First-principles data

[r²SCAN+D4] C7H12Cl6N6O6 [C2], at 2 GPa: calculated bandgap = 4.21 eV
[r2SCAN meta-GGA] trigonal AgZnGa [P3m1, No. 156]: calculated bandgap = 0.00 eV
[HSE06+D3] AlTeBr [Pbca]: calculated bandgap = 3.86 eV
[HSE06 hybrid DFT] rhombohedral CsIrS2 [R-3m, No. 166]: calculated bandgap = 0.00 eV
[r2SCAN meta-GGA] tetragonal La2Rh3PtAs4 [P-4m2, No. 115]: calculated bandgap = 0.00 eV
[HSE06 hybrid DFT] monoclinic tellurium(IV) oxide [P21/c, No. 14]: calculated bandgap = 4.23 eV [experimental value: TeO2 (α, P41212): optical gap 3.75 eV]
[HSE06 hybrid DFT] triclinic Tl2CrTi2S6 [P-1, No. 2]: calculated bandgap = 1.11 eV
[HSE06 hybrid DFT] LiTaSe3 [Pnma]: calculated bandgap = 0.56 eV
[r2SCAN meta-GGA] orthorhombic platinum digermanide [Pnnm, No. 58], under uniaxial strain of +3.6% in the [001] direction, other dimensions fixed: calculated bandgap = 0.00 eV [experimental value: unstrained PtGe2 (Pnnm): band gap 0 eV (metallic, no gap)]
[HSE06 hybrid DFT] molybdomenite (lead(II) selenite): calculated bandgap = 4.12 eV [experimental value: band gap 3.17 eV]
[DD-RSH-CAM] monoclinic K4H2ClBr [P2/m, No. 10], (001) in-plane biaxial strain of +3%: calculated bandgap = 6.55 eV
[HSE06 hybrid DFT] orthorhombic MoPd2Ir [Cmcm, No. 63]: calculated bandgap = 0.00 eV
[HSE06 hybrid DFT] tetragonal TiCoAg [I4mm, No. 107], under 7.5 GPa pressure: calculated bandgap = 0.00 eV
[HSE06 hybrid DFT] rhombohedral CsSbO3 [R-3, No. 148]: calculated bandgap = 4.39 eV
[WC] orthorhombic TiV2C2 [Immm, No. 71]: calculated bandgap = 0.00 eV
[optB86b-vdW] TiVC [I41md]: calculated bandgap = 0.00 eV